First-principles data

## orthorhombic Sc2Te3 (space group Fddd)
self-consistent phonons (a learned potential corrected by r2SCAN+rVV10, on DFT's structure as the potential relaxed it when warm) results
anharmonicity σ at 600 K by SCPH in a potential corrected to r2SCAN+rVV10: 0.30

## tetragonal ordered Sc0.5Al0.5N (space group P-4m2), -0.75% biaxial strain in the (100) plane
GGA-PBEsol results
remark: without LO-TO splitting
highest zone-center phonon frequency: 659 cm⁻¹

## Al2N (space group I41/amd)
GGA-PBEsol results
lowest optical phonon at the zone centre (negative if imaginary): 158.6 cm⁻¹

## alpha-NaMnO2 (space group C2/m)
r2SCAN+rVV10 results
formation energy: -2.1 eV per atom

## monoclinic K2TiO2S (space group C2/c)
HSE results
static dielectric constant: 14

## rhombohedral LiPd (space group R-3m)
GGA-PBEsol results
resistivity at 300 K: 4 μΩ cm

## orthorhombic ordered PtGe0.5Si0.5 (space group Pmc2_1), (010) surface plane, 17.9 Å film
LDA results
density of states within about 0.2 eV of the Fermi level: 0.368 states/eV per atom

## PbBi2SnO6 (space group R3), -1% biaxial strain in the (10-10) plane
LDA results
calculated band gap: 2.0 eV